Within DFT (r2SCAN), tetragonal Zr₅Fe₄Ru in No. 123 is found to have a formation energy relative to the convex hull of 94 meV atom⁻¹, a cohesive energy per atom of 5.51 eV/atom, a DOS at the Fermi level of 0.35 per eV per atom, an unrenormalized Sommerfeld coefficient γ_0 of 8.2 mJ/(mol K²) and a density ρ of 7.90 g/cm^3.
Within DFT (r2SCAN), WNi3Rh in P21/m is found to have a formation energy relative to the convex hull of 50 meV atom⁻¹, a cohesive energy per atom of 5.55 eV/atom, a DOS at the Fermi level of 0.80 per eV per atom, an unrenormalized Sommerfeld coefficient γ_0 of 9.45 mJ/(mol K²), a density ρ of 12.72 g/cm^3 and an energy of formation including the spin-orbit interaction of -0.067 eV/atom.
Within DFT (r2SCAN), Ir3Cu in C2/m is found to have a formation energy relative to the convex hull of 55 meV atom⁻¹, a cohesive energy per atom of 6.26 eV/atom, a DOS at the Fermi level of 0.69 per eV per atom, an unrenormalized Sommerfeld coefficient γ_0 of 6.48 mJ/(mol K²), a density ρ of 19.45 g/cm^3 and an energy of formation including the spin-orbit interaction of 0.050 eV/atom.
Within DFT (r2SCAN), monoclinic ScCo₂Si₃ in No. 12 is found to have a formation energy relative to the convex hull of 54 meV atom⁻¹, a cohesive energy per atom of 5.17 eV/atom, a DOS at the Fermi level of 0.28 per eV per atom, an unrenormalized Sommerfeld coefficient γ_0 of 3.90 mJ/(mol K²) and a density ρ of 5.19 g/cm^3.
trigonal Pa₂CH₂ in No. 164 was studied in DFT (r2SCAN), where its formation energy relative to the convex hull equals 0.0 meV atom⁻¹, its cohesive energy per atom equals 5.51 eV/atom, its DOS at the Fermi level equals 0.51 per eV per atom, its unrenormalized Sommerfeld coefficient γ_0 equals 6.00 mJ/(mol K²), its density ρ equals 11.54 g/cm^3 and its energy of formation including the spin-orbit interaction equals -0.537 eV/atom.
Within DFT (r2SCAN), tetragonal Ti₂FeIr₂CuAl₂ in No. 115 is found to have a formation energy relative to the convex hull of 2 meV atom⁻¹, a cohesive energy per atom of 5.68 eV/atom, a DOS at the Fermi level of 0.47 per eV per atom, an unrenormalized Sommerfeld coefficient γ_0 of 8.88 mJ/(mol K²), a density ρ of 9.91 g/cm^3 and an energy of formation including the spin-orbit interaction of -0.751 eV/atom.
Ir3In2S2 in R-3m was studied in DFT (r2SCAN), where its formation energy relative to the convex hull equals 3 meV atom⁻¹, its cohesive energy per atom equals 4.99 eV/atom, its DOS at the Fermi level equals 0.55 per eV per atom, its unrenormalized Sommerfeld coefficient γ_0 equals 9.10 mJ/(mol K²), its density ρ equals 11.44 g/cm^3 and its energy of formation including the spin-orbit interaction equals -0.382 eV/atom.
rhombohedral Mg₂Pd₄GaSn in No. 166 was studied in DFT (r2SCAN), where its formation energy relative to the convex hull equals 4 meV atom⁻¹, its cohesive energy per atom equals 3.92 eV/atom, its DOS at the Fermi level equals 0.29 per eV per atom, its unrenormalized Sommerfeld coefficient γ_0 equals 5.44 mJ/(mol K²), its density ρ equals 8.70 g/cm^3 and its energy of formation including the spin-orbit interaction equals -0.679 eV/atom.
Within DFT (r2SCAN), CaFeTa2N4 in Cmcm is found to have a formation energy relative to the convex hull of 123 meV atom⁻¹, a cohesive energy per atom of 6.32 eV/atom, a DOS at the Fermi level of 0.09 per eV per atom, an unrenormalized Sommerfeld coefficient γ_0 of 1.76 mJ/(mol K²), a density ρ of 9.57 g/cm^3 and an energy of formation including the spin-orbit interaction of -1.091 eV/atom.
hexagonal Y₃Zr₃Rh₉Si₂ in No. 189 was studied in DFT (r2SCAN), where its formation energy relative to the convex hull equals 0.0 meV atom⁻¹, its cohesive energy per atom equals 6.16 eV/atom, its DOS at the Fermi level equals 0.28 per eV per atom, its unrenormalized Sommerfeld coefficient γ_0 equals 11.2 mJ/(mol K²) and its density ρ equals 8.61 g/cm^3.
Within DFT (r2SCAN), orthorhombic Cr₂FeIrN in No. 25 is found to have a formation energy relative to the convex hull of 182 meV atom⁻¹, a cohesive energy per atom of 4.98 eV/atom, a DOS at the Fermi level of 0.59 per eV per atom, an unrenormalized Sommerfeld coefficient γ_0 of 6.95 mJ/(mol K²), a density ρ of 10.36 g/cm^3 and an energy of formation including the spin-orbit interaction of -0.270 eV/atom.
Within DFT (r2SCAN), orthorhombic Sr₆MgCu₂ in No. 71 is found to have a formation energy relative to the convex hull of 59 meV atom⁻¹, a cohesive energy per atom of 2.25 eV/atom, a DOS at the Fermi level of 0.91 per eV per atom, an unrenormalized Sommerfeld coefficient γ_0 of 19.35 mJ/(mol K²) and a density ρ of 3.26 g/cm^3.
Within DFT (r2SCAN), tetragonal Hf₄TiC₅ in No. 87 is found to have a formation energy relative to the convex hull of 34 meV atom⁻¹, a cohesive energy per atom of 7.85 eV/atom, a DOS at the Fermi level of 0.12 per eV per atom, an unrenormalized Sommerfeld coefficient γ_0 of 2.8 mJ/(mol K²), a density ρ of 11.31 g/cm^3 and an energy of formation including the spin-orbit interaction of -1.032 eV/atom.
Within DFT (r2SCAN), Y6C2S in C2/m is found to have a formation energy relative to the convex hull of 50 meV atom⁻¹, a cohesive energy per atom of 5.54 eV/atom, a DOS at the Fermi level of 0.54 per eV per atom, an unrenormalized Sommerfeld coefficient γ_0 of 11.43 mJ/(mol K²) and a density ρ of 4.51 g/cm^3.
tetragonal Ti₂MoSb in No. 123 was studied in DFT (r2SCAN), where its formation energy relative to the convex hull equals 62 meV atom⁻¹, its cohesive energy per atom equals 4.75 eV/atom, its DOS at the Fermi level equals 0.66 per eV per atom, its unrenormalized Sommerfeld coefficient γ_0 equals 6.24 mJ/(mol K²), its density ρ equals 7.54 g/cm^3 and its energy of formation including the spin-orbit interaction equals -0.362 eV/atom.
tetragonal Sc₂PdGa in No. 123 was studied in DFT (r2SCAN), where its formation energy relative to the convex hull equals 3 meV atom⁻¹, its cohesive energy per atom equals 4.54 eV/atom, its DOS at the Fermi level equals 0.47 per eV per atom, its unrenormalized Sommerfeld coefficient γ_0 equals 4.44 mJ/(mol K²) and its density ρ equals 6.03 g/cm^3.
tetragonal Y₅IrAu₄ in No. 123 was studied in DFT (r2SCAN), where its formation energy relative to the convex hull equals 35 meV atom⁻¹, its cohesive energy per atom equals 5.05 eV/atom, its DOS at the Fermi level equals 0.58 per eV per atom, its unrenormalized Sommerfeld coefficient γ_0 equals 13.6 mJ/(mol K²), its density ρ equals 10.56 g/cm^3 and its energy of formation including the spin-orbit interaction equals -0.922 eV/atom.
rhombohedral Ca₃MnTa₃N₈ in No. 166 was studied in DFT (r2SCAN), where its formation energy relative to the convex hull equals 61 meV atom⁻¹, its cohesive energy per atom equals 6.04 eV/atom, its DOS at the Fermi level equals 0.17 per eV per atom, its unrenormalized Sommerfeld coefficient γ_0 equals 6.0 mJ/(mol K²), its density ρ equals 7.45 g/cm^3 and its energy of formation including the spin-orbit interaction equals -1.256 eV/atom.
cubic HfCu₄Au in No. 216 was studied in DFT (r2SCAN), where its formation energy relative to the convex hull equals 0.0 meV atom⁻¹, its cohesive energy per atom equals 4.51 eV/atom, its DOS at the Fermi level equals 0.57 per eV per atom, its unrenormalized Sommerfeld coefficient γ_0 equals 8.04 mJ/(mol K²), its density ρ equals 12.79 g/cm^3 and its energy of formation including the spin-orbit interaction equals -0.292 eV/atom.
Within DFT (r2SCAN), orthorhombic Y₂PtAu in No. 38 is found to have a formation energy relative to the convex hull of 10 meV atom⁻¹, a cohesive energy per atom of 5.49 eV/atom, a DOS at the Fermi level of 0.57 per eV per atom, an unrenormalized Sommerfeld coefficient γ_0 of 5.36 mJ/(mol K²), a density ρ of 10.31 g/cm^3 and an energy of formation including the spin-orbit interaction of -1.157 eV/atom.
Within DFT (r2SCAN), monoclinic W₂As₃ in No. 12 is found to have a formation energy relative to the convex hull of 0.0 meV atom⁻¹, a cohesive energy per atom of 5.01 eV/atom, a DOS at the Fermi level of 0.33 per eV per atom, an unrenormalized Sommerfeld coefficient γ_0 of 3.95 mJ/(mol K²), a density ρ of 11.26 g/cm^3 and an energy of formation including the spin-orbit interaction of -0.080 eV/atom.
Mo2Rh5Ir in Amm2 was studied in DFT (r2SCAN), where its formation energy relative to the convex hull equals 0.0 meV atom⁻¹, its cohesive energy per atom equals 5.98 eV/atom, its DOS at the Fermi level equals 0.78 per eV per atom, its unrenormalized Sommerfeld coefficient γ_0 equals 14.72 mJ/(mol K²), its density ρ equals 13.26 g/cm^3 and its energy of formation including the spin-orbit interaction equals -0.283 eV/atom.
Within DFT (r2SCAN), cubic WFe₄Ir in No. 216 is found to have a formation energy relative to the convex hull of 149 meV atom⁻¹, a cohesive energy per atom of 5.59 eV/atom, a DOS at the Fermi level of 0.64 per eV per atom, an unrenormalized Sommerfeld coefficient γ_0 of 9.06 mJ/(mol K²), a density ρ of 13.32 g/cm^3 and an energy of formation including the spin-orbit interaction of 0.033 eV/atom.
hexagonal NbFe₃ in No. 194 was studied in DFT (r2SCAN), where its formation energy relative to the convex hull equals 88 meV atom⁻¹, its cohesive energy per atom equals 5.04 eV/atom, its DOS at the Fermi level equals 0.98 per eV per atom, its unrenormalized Sommerfeld coefficient γ_0 equals 9.28 mJ/(mol K²) and its density ρ equals 8.12 g/cm^3.
Within DFT (r2SCAN), tetragonal Sr₂RhAg in No. 123 is found to have a formation energy relative to the convex hull of 83 meV atom⁻¹, a cohesive energy per atom of 3.16 eV/atom, a DOS at the Fermi level of 0.29 per eV per atom, an unrenormalized Sommerfeld coefficient γ_0 of 2.72 mJ/(mol K²) and a density ρ of 6.12 g/cm^3.
Within DFT (r2SCAN), monoclinic Mg₂HfZr₃N₆ in No. 12 is found to have a formation energy relative to the convex hull of 46 meV atom⁻¹, a cohesive energy per atom of 6.36 eV/atom, a DOS at the Fermi level of 0.23 per eV per atom, an unrenormalized Sommerfeld coefficient γ_0 of 6.4 mJ/(mol K²), a density ρ of 7.03 g/cm^3 and an energy of formation including the spin-orbit interaction of -1.722 eV/atom.
monoclinic La₈RuRh₂Pt in No. 10 was studied in DFT (r2SCAN), where its formation energy relative to the convex hull equals 38 meV atom⁻¹, its cohesive energy per atom equals 5.10 eV/atom, its DOS at the Fermi level equals 0.87 per eV per atom, its unrenormalized Sommerfeld coefficient γ_0 equals 24.6 mJ/(mol K²), its density ρ equals 6.70 g/cm^3 and its energy of formation including the spin-orbit interaction equals -0.572 eV/atom.
rhombohedral Al₂Hf₅N₃ in No. 166 was studied in DFT (r2SCAN), where its formation energy relative to the convex hull equals 33 meV atom⁻¹, its cohesive energy per atom equals 6.65 eV/atom, its DOS at the Fermi level equals 0.34 per eV per atom, its unrenormalized Sommerfeld coefficient γ_0 equals 8.0 mJ/(mol K²), its density ρ equals 11.09 g/cm^3 and its energy of formation including the spin-orbit interaction equals -1.315 eV/atom.
tetragonal CrRh₄IrGa₂ in No. 123 was studied in DFT (r2SCAN), where its formation energy relative to the convex hull equals 70 meV atom⁻¹, its cohesive energy per atom equals 5.15 eV/atom, its DOS at the Fermi level equals 0.52 per eV per atom, its unrenormalized Sommerfeld coefficient γ_0 equals 9.76 mJ/(mol K²), its density ρ equals 12.07 g/cm^3 and its energy of formation including the spin-orbit interaction equals -0.395 eV/atom.
CuZr5S10 in P1 was studied in DFT (r2SCAN), where its formation energy relative to the convex hull equals 20 meV atom⁻¹, its cohesive energy per atom equals 5.54 eV/atom, its DOS at the Fermi level equals 0.37 per eV per atom, its unrenormalized Sommerfeld coefficient γ_0 equals 13.9 mJ/(mol K²) and its density ρ equals 3.94 g/cm^3.
tetragonal CaY₂Au₃ in No. 123 was studied in DFT (r2SCAN), where its formation energy relative to the convex hull equals 33 meV atom⁻¹, its cohesive energy per atom equals 4.32 eV/atom, its DOS at the Fermi level equals 0.59 per eV per atom, its unrenormalized Sommerfeld coefficient γ_0 equals 8.28 mJ/(mol K²), its density ρ equals 9.62 g/cm^3 and its energy of formation including the spin-orbit interaction equals -0.915 eV/atom.
Within DFT (r2SCAN), orthorhombic YScAg₄ in No. 65 is found to have a formation energy relative to the convex hull of 13 meV atom⁻¹, a cohesive energy per atom of 3.56 eV/atom, a DOS at the Fermi level of 0.37 per eV per atom, an unrenormalized Sommerfeld coefficient γ_0 of 5.28 mJ/(mol K²) and a density ρ of 7.86 g/cm^3.